hybrid DFT (HSE06) predicts that LuPaO4 in No. 131 has a formation energy of -3.8 eV/atom.

DFT (r2SCAN) gives LuRhIn in No. 62 a formation energy of -0.8 eV/atom.

PET-OMat-S (machine-learned potential) gives ZrCoGa5 in No. 123 a formation energy of -0.4 eV/atom.

r2SCAN+rVV10 gives PtBi3 in No. 11 a formation energy of -0.1 eV/atom.

DFT (r2SCAN) predicts that Li2Sc2PdPtAl2 in P-4m2 has a formation energy of -0.8 eV/atom.

DFT (r2SCAN) gives Ba3GaSb2O9 in No. 164 a formation energy of -2.3 eV/atom.

DFT (r2SCAN) predicts that Ti12AuIn3 in P4/mmm has a formation energy of -0.2 eV/atom.

vdW-DF-C09 predicts that Pt3CuSi6 in R-3m (remark: doubtful: it includes the strain energy of another functional's geometry) has a formation energy of -0.3 eV/atom.

r2SCAN+D3(BJ)-ATM predicts that RbBiO2 in No. 15 (remark: doubtful: it includes the strain energy of another functional's geometry) has a formation energy of -1.5 eV/atom.

DFT (r2SCAN) predicts that CaLaCuAl in No. 216 has a formation energy of -0.2 eV/atom.

BLYP predicts that Ag4SiGeS6 in No. 8 (remark: doubtful: it includes the strain energy of another functional's geometry) has a formation energy of -0.3 eV/atom.

DFT (r2SCAN) gives CrPd9Au2 in No. 123 a formation energy of -0.1 eV/atom.

DFT (r2SCAN) gives a substitutionally disordered alloy of Ag2Zn0.5Fe0.5SiS4 in No. 7 a formation energy of -0.6 eV/atom.

DFT-LDA gives MnNi3Te4 in No. 215 (remark: not the ground state; doubtful: it includes the strain energy of another functional's geometry) a formation energy of 0.0 eV/atom.

DFT-LDA gives SnWO5 in No. 5 (remark: doubtful: it includes the strain energy of another functional's geometry) a formation energy of -2.3 eV/atom.

r2SCAN+rVV10 predicts that K3Na2InBr6 in No. 12 has a formation energy of -1.7 eV/atom.

DFT-LDA predicts that Sr2RuAlO6 in Fm-3m (remark: not the ground state; doubtful: it includes the strain energy of another functional's geometry) has a formation energy of -2.8 eV/atom.

DFT (r2SCAN) gives Y2InSn in No. 38 a formation energy of -0.8 eV/atom.

r2SCAN+U predicts that ZnWO3 in No. 70 has a formation energy of -1.8 eV/atom.

DFT (r2SCAN) gives CsSbSe2 in No. 14 a formation energy of -0.8 eV/atom.

r2SCAN+rVV10 predicts that Fe3Te2 in No. 72 has a formation energy of 0.0 eV/atom.

MACE-MPA-0 (machine-learned potential) predicts that Ta5Mn4Ir in P4/mmm has a formation energy of -0.3 eV/atom.

r2SCAN+rVV10 predicts that SrTe3 in No. 123 has a formation energy of -0.9 eV/atom.

DFT (r2SCAN) gives Mn4As3P in No. 25 a formation energy of -0.5 eV/atom.